First-principles data

Q: What does r2SCAN + spin-orbit coupling give for holes in wurtzite BP (space group P63mc)?
A: The S at carrier concentration 1e+18 cm⁻³ and T = 300 K is 435 μV K⁻¹, the S at carrier concentration 1e+19 cm⁻³ and T = 300 K is 246 μV K⁻¹ and the S at carrier concentration 1e+20 cm⁻³ and T = 300 K is 90 μV K⁻¹.

Q: What does r2SCAN + spin-orbit coupling give for conduction electrons in SnGeS3 (space group P21/c, #14)?
A: The S at carrier concentration 1e+18 cm⁻³ and T = 300 K is -554 μV K⁻¹, the S at carrier concentration 1e+19 cm⁻³ and T = 300 K is -358 μV K⁻¹, the S at carrier concentration 1e+20 cm⁻³ and T = 300 K is -188 μV K⁻¹ and the S at carrier concentration 1e+21 cm⁻³ and T = 300 K is -71 μV K⁻¹.

Task: estimate the r2SCAN + spin-orbit coupling result for conduction electrons in Ba3Sc2MoO9 (space group P-3m1, #164).
Answer: S at carrier concentration 1e+18 cm⁻³ and T = 300 K -693 μV K⁻¹, S at carrier concentration 1e+19 cm⁻³ and T = 300 K -495 μV K⁻¹, S at carrier concentration 1e+20 cm⁻³ and T = 300 K -299 μV K⁻¹ and S at carrier concentration 1e+21 cm⁻³ and T = 300 K -118 μV K⁻¹

Task: estimate the r2SCAN + spin-orbit coupling result for conduction electrons in half-Heusler TiPtSn (remark: The undoped crystal's own electrons and holes change the coefficient by 10 μV/K or more up to 10¹⁸ per cm³ at 600 K and up to 10¹⁹ at 900 K, and the second set's often at heavier doping and lower temperature too. Those values hang on the gap, and on giving electrons and holes the same relaxation time).
Answer: S at carrier concentration 1e+18 cm⁻³ and T = 300 K -616 μV K⁻¹, S at carrier concentration 1e+19 cm⁻³ and T = 300 K -420 μV K⁻¹, S at carrier concentration 1e+20 cm⁻³ and T = 300 K -242 μV K⁻¹ and S at carrier concentration 1e+21 cm⁻³ and T = 300 K -108 μV K⁻¹

Task: estimate the r2SCAN + spin-orbit coupling result for electrons in AgCd2InS4 (space group I-42m).
Answer: S at carrier concentration 1e+18 cm⁻³ and T = 300 K -253 μV K⁻¹, S at carrier concentration 1e+19 cm⁻³ and T = 300 K -95 μV K⁻¹ and S at carrier concentration 1e+20 cm⁻³ and T = 300 K -27 μV K⁻¹

Task: estimate the r2SCAN + spin-orbit coupling result for conduction electrons in C8H4K2O4 (potassium terephthalate) (space group P21/c, #14) (remark: The electrons are so heavy that they may hop rather than move in bands, which the calculation assumes).
Answer: S at carrier concentration 1e+18 cm⁻³ and T = 300 K -673 μV K⁻¹, S at carrier concentration 1e+19 cm⁻³ and T = 300 K -475 μV K⁻¹, S at carrier concentration 1e+20 cm⁻³ and T = 300 K -278 μV K⁻¹ and S at carrier concentration 1e+21 cm⁻³ and T = 300 K -101 μV K⁻¹

Q: What does r2SCAN + spin-orbit coupling give for conduction electrons in TaRuP (space group Pnma, #62) (remark: The undoped crystal's own electrons and holes change the coefficient by 10 μV/K or more up to 10²¹ per cm³ at 300 K, up to 10²¹ at 600 K and up to 10²¹ at 900 K, and the second set's often at heavier doping and lower temperature too. Those values hang on the overlap, and on giving electrons and holes the same relaxation time. r2SCAN can close a real gap. HSE06 gives these bands no gap)?
A: The S at carrier concentration 1e+18 cm⁻³ and T = 300 K is -1 μV K⁻¹, the S at carrier concentration 1e+19 cm⁻³ and T = 300 K is -1 μV K⁻¹, the S at carrier concentration 1e+20 cm⁻³ and T = 300 K is -1 μV K⁻¹ and the S at carrier concentration 1e+21 cm⁻³ and T = 300 K is -2 μV K⁻¹.

Q: What does HSE06 + spin-orbit coupling give for hole transport in SrAl2O(BO3)2 (space group R-3c, #167) (remark: The holes are so heavy that they may hop rather than move in bands, which the calculation assumes)?
A: The S at carrier concentration 1e+18 cm⁻³ and T = 300 K is 790 μV K⁻¹, the S at carrier concentration 1e+19 cm⁻³ and T = 300 K is 592 μV K⁻¹, the S at carrier concentration 1e+20 cm⁻³ and T = 300 K is 394 μV K⁻¹ and the S at carrier concentration 1e+21 cm⁻³ and T = 300 K is 200 μV K⁻¹.

Q: What does r2SCAN + spin-orbit coupling give for electrons in Sr4As2O (space group I4/mmm)?
A: The S at carrier concentration 1e+18 cm⁻³ and T = 300 K is -357 μV K⁻¹, the S at carrier concentration 1e+19 cm⁻³ and T = 300 K is -172 μV K⁻¹ and the S at carrier concentration 1e+20 cm⁻³ and T = 300 K is -51 μV K⁻¹.

Q: What does HSE06 + spin-orbit coupling give for conduction electrons in C6H12O14P2Zn (space group P-1, #2)?
A: The S at carrier concentration 1e+18 cm⁻³ and T = 300 K is -688 μV K⁻¹, the S at carrier concentration 1e+19 cm⁻³ and T = 300 K is -490 μV K⁻¹, the S at carrier concentration 1e+20 cm⁻³ and T = 300 K is -290 μV K⁻¹ and the S at carrier concentration 1e+21 cm⁻³ and T = 300 K is -88 μV K⁻¹.

Q: What does HSE06 + spin-orbit coupling give for hole transport in pyrite platinum pernitride?
A: The S at carrier concentration 1e+18 cm⁻³ and T = 300 K is 533 μV K⁻¹, the S at carrier concentration 1e+19 cm⁻³ and T = 300 K is 336 μV K⁻¹, the S at carrier concentration 1e+20 cm⁻³ and T = 300 K is 157 μV K⁻¹ and the S at carrier concentration 1e+21 cm⁻³ and T = 300 K is 61 μV K⁻¹.